Simulation summary

According to r2SCAN with spin–orbit coupling, electrons in CuPt-ordered AlAs2Ga has a Seebeck coefficient at 600 K (doping 1e+18 per cm³) of -311 μV/K, a Seebeck coefficient at 600 K (doping 1e+19 per cm³) of -160 μV/K and a Seebeck coefficient at 600 K (doping 1e+20 per cm³) of -134 μV/K.

According to HSE06 with spin–orbit coupling, holes in Ca2Pd2Ge (Fdd2) has a Seebeck coefficient at 600 K (doping 1e+18 per cm³) of -14 μV/K, a Seebeck coefficient at 600 K (doping 1e+19 per cm³) of -13 μV/K, a Seebeck coefficient at 600 K (doping 1e+20 per cm³) of -2 μV/K and a Seebeck coefficient at 600 K (doping 1e+21 per cm³) of 47 μV/K.

According to r2SCAN with spin–orbit coupling, holes in SSe2Y2 (Cmcm) (remark: The undoped crystal's own electrons and holes change the coefficient by 10 μV/K or more up to 10¹⁸ per cm³ at 900 K, and the second set's often at heavier doping and lower temperature too. Those values hang on the gap, and on giving electrons and holes the same relaxation time. r2SCAN usually makes a gap too narrow. HSE06 gives these bands a gap of 1.27 eV) has a Seebeck coefficient at 600 K (doping 1e+18 per cm³) of 532 μV/K, a Seebeck coefficient at 600 K (doping 1e+19 per cm³) of 336 μV/K, a Seebeck coefficient at 600 K (doping 1e+20 per cm³) of 158 μV/K and a Seebeck coefficient at 600 K (doping 1e+21 per cm³) of 57 μV/K.

At the HSE06 with spin–orbit coupling level, electrons in Be2CaP2 (P-3m1) shows a Seebeck coefficient at 600 K (doping 1e+18 per cm³) of -677 μV/K, a Seebeck coefficient at 600 K (doping 1e+19 per cm³) of -479 μV/K, a Seebeck coefficient at 600 K (doping 1e+20 per cm³) of -282 μV/K and a Seebeck coefficient at 600 K (doping 1e+21 per cm³) of -98 μV/K.

According to r2SCAN with spin–orbit coupling, holes in Ba3Mg2O14Si4Sr (Cm) (remark: The holes are so heavy that they may hop rather than move in bands, which the calculation assumes) has a Seebeck coefficient at 600 K (doping 1e+18 per cm³) of 825 μV/K, a Seebeck coefficient at 600 K (doping 1e+19 per cm³) of 627 μV/K, a Seebeck coefficient at 600 K (doping 1e+20 per cm³) of 428 μV/K and a Seebeck coefficient at 600 K (doping 1e+21 per cm³) of 231 μV/K.

According to r2SCAN with spin–orbit coupling, holes in BaCa2O5Pd (Immm) (remark: The undoped crystal's own electrons and holes change the coefficient by 10 μV/K or more up to 10²⁰ per cm³ at 300 K, up to 10²¹ at 600 K and up to 10²¹ at 900 K, and the second set's often at heavier doping and lower temperature too. Those values, of which some even have their sign reversed, hang on the overlap, and on giving electrons and holes the same relaxation time. r2SCAN can close a real gap. HSE06 gives these bands a gap of 1.29 eV) has a Seebeck coefficient at 600 K (doping 1e+18 per cm³) of -136 μV/K, a Seebeck coefficient at 600 K (doping 1e+19 per cm³) of -134 μV/K, a Seebeck coefficient at 600 K (doping 1e+20 per cm³) of -112 μV/K and a Seebeck coefficient at 600 K (doping 1e+21 per cm³) of 72 μV/K.

According to r2SCAN with spin–orbit coupling, holes in Ba2I2O (Ibam) has a Seebeck coefficient at 600 K (doping 1e+18 per cm³) of 700 μV/K, a Seebeck coefficient at 600 K (doping 1e+19 per cm³) of 502 μV/K, a Seebeck coefficient at 600 K (doping 1e+20 per cm³) of 310 μV/K and a Seebeck coefficient at 600 K (doping 1e+21 per cm³) of 147 μV/K.

According to HSE06 with spin–orbit coupling, electrons in Na2CN2 (C2/m) has a Seebeck coefficient at 600 K (doping 1e+18 per cm³) of -538 μV/K, a Seebeck coefficient at 600 K (doping 1e+19 per cm³) of -341 μV/K, a Seebeck coefficient at 600 K (doping 1e+20 per cm³) of -158 μV/K and a Seebeck coefficient at 600 K (doping 1e+21 per cm³) of -43 μV/K.

At the r2SCAN with spin–orbit coupling level, holes in Ca3CrN4 (Pnma) shows a Seebeck coefficient at 600 K (doping 1e+18 per cm³) of 683 μV/K, a Seebeck coefficient at 600 K (doping 1e+19 per cm³) of 485 μV/K, a Seebeck coefficient at 600 K (doping 1e+20 per cm³) of 289 μV/K and a Seebeck coefficient at 600 K (doping 1e+21 per cm³) of 114 μV/K.

According to r2SCAN with spin–orbit coupling, electrons in As2Ca (P21/m) (remark: The undoped crystal's own electrons and holes change the coefficient by 10 μV/K or more up to 10¹⁹ per cm³ at 300 K, up to 10²⁰ at 600 K and up to 10²⁰ at 900 K, and the second set's often at heavier doping and lower temperature too. Those values hang on the overlap, and on giving electrons and holes the same relaxation time. r2SCAN can close a real gap) has a Seebeck coefficient at 600 K (doping 1e+18 per cm³) of -33 μV/K, a Seebeck coefficient at 600 K (doping 1e+19 per cm³) of -72 μV/K, a Seebeck coefficient at 600 K (doping 1e+20 per cm³) of -159 μV/K and a Seebeck coefficient at 600 K (doping 1e+21 per cm³) of -81 μV/K.

According to r2SCAN with spin–orbit coupling, electrons in C12H2AgBr2N4 (P-1) (remark: The undoped crystal's own electrons and holes change the coefficient by 10 μV/K or more up to 10¹⁸ per cm³ at 300 K, up to 10²⁰ at 600 K and up to 10²⁰ at 900 K, and the second set's often at heavier doping and lower temperature too. Those values, of which some even have their sign reversed, hang on the gap, and on giving electrons and holes the same relaxation time. r2SCAN usually makes a gap too narrow. HSE06 gives these bands a gap of 0.55 eV) has a Seebeck coefficient at 600 K (doping 1e+18 per cm³) of 51 μV/K, a Seebeck coefficient at 600 K (doping 1e+19 per cm³) of -16 μV/K, a Seebeck coefficient at 600 K (doping 1e+20 per cm³) of -227 μV/K and a Seebeck coefficient at 600 K (doping 1e+21 per cm³) of -64 μV/K.

According to HSE06 with spin–orbit coupling, electrons in La2O2(O2) (C2/m) has a Seebeck coefficient at 600 K (doping 1e+18 per cm³) of -623 μV/K, a Seebeck coefficient at 600 K (doping 1e+19 per cm³) of -425 μV/K, a Seebeck coefficient at 600 K (doping 1e+20 per cm³) of -235 μV/K and a Seebeck coefficient at 600 K (doping 1e+21 per cm³) of -92 μV/K.

At the r2SCAN with spin–orbit coupling level, holes in Ca2Ge3O8 (C2/m) shows a Seebeck coefficient at 600 K (doping 1e+18 per cm³) of 827 μV/K, a Seebeck coefficient at 600 K (doping 1e+19 per cm³) of 628 μV/K, a Seebeck coefficient at 600 K (doping 1e+20 per cm³) of 430 μV/K and a Seebeck coefficient at 600 K (doping 1e+21 per cm³) of 230 μV/K.

At the HSE06 hybrid DFT level, electrons in TmH3 (P-3c1) shows a Seebeck coefficient at 600 K (doping 1e+18 per cm³) of -6 μV/K, a Seebeck coefficient at 600 K (doping 1e+19 per cm³) of -158 μV/K and a Seebeck coefficient at 600 K (doping 1e+20 per cm³) of -103 μV/K.

According to r2SCAN with spin–orbit coupling, electrons in K4P2Zn (R-3m) has a Seebeck coefficient at 600 K (doping 1e+18 per cm³) of -431 μV/K, a Seebeck coefficient at 600 K (doping 1e+19 per cm³) of -239 μV/K and a Seebeck coefficient at 600 K (doping 1e+20 per cm³) of -86 μV/K.

At the HSE06 with spin–orbit coupling level, holes in brannerite-type MgO6V2 shows a Seebeck coefficient at 600 K (doping 1e+18 per cm³) of 785 μV/K, a Seebeck coefficient at 600 K (doping 1e+19 per cm³) of 587 μV/K, a Seebeck coefficient at 600 K (doping 1e+20 per cm³) of 389 μV/K and a Seebeck coefficient at 600 K (doping 1e+21 per cm³) of 195 μV/K.

According to r2SCAN with spin–orbit coupling, electrons in Cu2O (Imma) (remark: The undoped crystal's own electrons and holes change the coefficient by 10 μV/K or more up to 10¹⁸ per cm³ at 300 K, up to 10¹⁹ at 600 K and up to 10¹⁹ at 900 K, and the second set's often at heavier doping and lower temperature too. Those values hang on the overlap, and on giving electrons and holes the same relaxation time. r2SCAN can close a real gap. HSE06 gives these bands a gap of 0.80 eV) has a Seebeck coefficient at 600 K (doping 1e+18 per cm³) of -64 μV/K, a Seebeck coefficient at 600 K (doping 1e+19 per cm³) of -67 μV/K and a Seebeck coefficient at 600 K (doping 1e+20 per cm³) of -42 μV/K.

According to r2SCAN with spin–orbit coupling, holes in SrNb2O6 (C2/m) has a Seebeck coefficient at 600 K (doping 1e+18 per cm³) of 819 μV/K, a Seebeck coefficient at 600 K (doping 1e+19 per cm³) of 620 μV/K, a Seebeck coefficient at 600 K (doping 1e+20 per cm³) of 423 μV/K and a Seebeck coefficient at 600 K (doping 1e+21 per cm³) of 232 μV/K.

At the HSE06 with spin–orbit coupling level, electrons in Bi6HfO16P2 (C2) shows a Seebeck coefficient at 600 K (doping 1e+18 per cm³) of -595 μV/K, a Seebeck coefficient at 600 K (doping 1e+19 per cm³) of -397 μV/K, a Seebeck coefficient at 600 K (doping 1e+20 per cm³) of -201 μV/K and a Seebeck coefficient at 600 K (doping 1e+21 per cm³) of -37 μV/K.

At the HSE06 with spin–orbit coupling level, holes in F2NaNbO2 (P21/c) (remark: The holes are so heavy that they may hop rather than move in bands, which the calculation assumes) shows a Seebeck coefficient at 600 K (doping 1e+18 per cm³) of 818 μV/K, a Seebeck coefficient at 600 K (doping 1e+19 per cm³) of 620 μV/K, a Seebeck coefficient at 600 K (doping 1e+20 per cm³) of 421 μV/K and a Seebeck coefficient at 600 K (doping 1e+21 per cm³) of 220 μV/K.

At the HSE06 with spin–orbit coupling level, holes in BaMo3O10 (P21/c) (remark: The holes are so heavy that they may hop rather than move in bands, which the calculation assumes) shows a Seebeck coefficient at 600 K (doping 1e+18 per cm³) of 822 μV/K, a Seebeck coefficient at 600 K (doping 1e+19 per cm³) of 623 μV/K, a Seebeck coefficient at 600 K (doping 1e+20 per cm³) of 425 μV/K and a Seebeck coefficient at 600 K (doping 1e+21 per cm³) of 225 μV/K.

According to r2SCAN with spin–orbit coupling, holes in CuInSTe (R3m) (remark: The undoped crystal's own electrons and holes change the coefficient by 10 μV/K or more up to 10²¹ per cm³ at 300 K, up to 10²¹ at 600 K and up to 10²¹ at 900 K, and the second set's often at heavier doping and lower temperature too. Those values, of which some even have their sign reversed, hang on the overlap, and on giving electrons and holes the same relaxation time. r2SCAN can close a real gap. HSE06 gives these bands no gap) has a Seebeck coefficient at 600 K (doping 1e+18 per cm³) of -30 μV/K, a Seebeck coefficient at 600 K (doping 1e+19 per cm³) of -29 μV/K, a Seebeck coefficient at 600 K (doping 1e+20 per cm³) of -26 μV/K and a Seebeck coefficient at 600 K (doping 1e+21 per cm³) of 21 μV/K.

According to r2SCAN with spin–orbit coupling, electrons in AgAuBaGeSe4 (C2) (remark: The undoped crystal's own electrons and holes change the coefficient by 10 μV/K or more up to 10¹⁸ per cm³ at 600 K and up to 10¹⁹ at 900 K, and the second set's often at heavier doping and lower temperature too. Those values hang on the gap, and on giving electrons and holes the same relaxation time. r2SCAN usually makes a gap too narrow. HSE06 gives these bands a gap of 0.81 eV) has a Seebeck coefficient at 600 K (doping 1e+18 per cm³) of -244 μV/K, a Seebeck coefficient at 600 K (doping 1e+19 per cm³) of -312 μV/K, a Seebeck coefficient at 600 K (doping 1e+20 per cm³) of -146 μV/K and a Seebeck coefficient at 600 K (doping 1e+21 per cm³) of -74 μV/K.

According to r2SCAN with spin–orbit coupling, holes in ZnBeSe2 (P-4m2) has a Seebeck coefficient at 600 K (doping 1e+18 per cm³) of 573 μV/K, a Seebeck coefficient at 600 K (doping 1e+19 per cm³) of 379 μV/K, a Seebeck coefficient at 600 K (doping 1e+20 per cm³) of 210 μV/K and a Seebeck coefficient at 600 K (doping 1e+21 per cm³) of 88 μV/K.

According to HSE06 with spin–orbit coupling, holes in LiSe2Y (R-3m) has a Seebeck coefficient at 600 K (doping 1e+18 per cm³) of 609 μV/K, a Seebeck coefficient at 600 K (doping 1e+19 per cm³) of 411 μV/K, a Seebeck coefficient at 600 K (doping 1e+20 per cm³) of 223 μV/K and a Seebeck coefficient at 600 K (doping 1e+21 per cm³) of 77 μV/K.

At the r2SCAN with spin–orbit coupling level, electrons in Na2O2Pt (Immm) shows a Seebeck coefficient at 600 K (doping 1e+18 per cm³) of -733 μV/K, a Seebeck coefficient at 600 K (doping 1e+19 per cm³) of -535 μV/K, a Seebeck coefficient at 600 K (doping 1e+20 per cm³) of -340 μV/K and a Seebeck coefficient at 600 K (doping 1e+21 per cm³) of -164 μV/K.

According to HSE06 with spin–orbit coupling, holes in Ag3S4Ta (P-43m) has a Seebeck coefficient at 600 K (doping 1e+18 per cm³) of 685 μV/K, a Seebeck coefficient at 600 K (doping 1e+19 per cm³) of 487 μV/K, a Seebeck coefficient at 600 K (doping 1e+20 per cm³) of 295 μV/K and a Seebeck coefficient at 600 K (doping 1e+21 per cm³) of 124 μV/K.

According to r2SCAN with spin–orbit coupling, electrons in SrAlSi5O2N7 (P1) has a Seebeck coefficient at 600 K (doping 1e+18 per cm³) of -486 μV/K, a Seebeck coefficient at 600 K (doping 1e+19 per cm³) of -291 μV/K and a Seebeck coefficient at 600 K (doping 1e+20 per cm³) of -119 μV/K.

According to r2SCAN with spin–orbit coupling, holes in SrCaP2 (P-62m) (remark: The undoped crystal's own electrons and holes change the coefficient by 10 μV/K or more up to 10¹⁹ per cm³ at 900 K, and the second set's often at heavier doping and lower temperature too. Those values hang on the gap, and on giving electrons and holes the same relaxation time. r2SCAN usually makes a gap too narrow. HSE06 gives these bands a gap of 1.11 eV) has a Seebeck coefficient at 600 K (doping 1e+18 per cm³) of 567 μV/K, a Seebeck coefficient at 600 K (doping 1e+19 per cm³) of 379 μV/K, a Seebeck coefficient at 600 K (doping 1e+20 per cm³) of 194 μV/K and a Seebeck coefficient at 600 K (doping 1e+21 per cm³) of 63 μV/K.

According to r2SCAN with spin–orbit coupling, electrons in ilmenite-type AgO3Sb (remark: The undoped crystal's own electrons and holes change the coefficient by 10 μV/K or more up to 10¹⁸ per cm³ at 600 K and up to 10¹⁹ at 900 K, and the second set's often at heavier doping and lower temperature too. Those values hang on the gap, and on giving electrons and holes the same relaxation time. r2SCAN usually makes a gap too narrow. HSE06 gives these bands a gap of 1.79 eV) has a Seebeck coefficient at 600 K (doping 1e+18 per cm³) of -394 μV/K, a Seebeck coefficient at 600 K (doping 1e+19 per cm³) of -220 μV/K and a Seebeck coefficient at 600 K (doping 1e+20 per cm³) of -75 μV/K.

At the HSE06 with spin–orbit coupling level, holes in BaAs2O6 (C2/c) shows a Seebeck coefficient at 600 K (doping 1e+18 per cm³) of 725 μV/K, a Seebeck coefficient at 600 K (doping 1e+19 per cm³) of 527 μV/K, a Seebeck coefficient at 600 K (doping 1e+20 per cm³) of 329 μV/K and a Seebeck coefficient at 600 K (doping 1e+21 per cm³) of 136 μV/K.

According to r2SCAN with spin–orbit coupling, holes in Ca3N2OZn (P4/mmm) (remark: The undoped crystal's own electrons and holes change the coefficient by 10 μV/K or more up to 10¹⁹ per cm³ at 900 K, and the second set's often at heavier doping and lower temperature too. Those values hang on the gap, and on giving electrons and holes the same relaxation time. r2SCAN usually makes a gap too narrow. HSE06 gives these bands a gap of 1.47 eV) has a Seebeck coefficient at 600 K (doping 1e+18 per cm³) of 647 μV/K, a Seebeck coefficient at 600 K (doping 1e+19 per cm³) of 456 μV/K, a Seebeck coefficient at 600 K (doping 1e+20 per cm³) of 262 μV/K and a Seebeck coefficient at 600 K (doping 1e+21 per cm³) of 88 μV/K.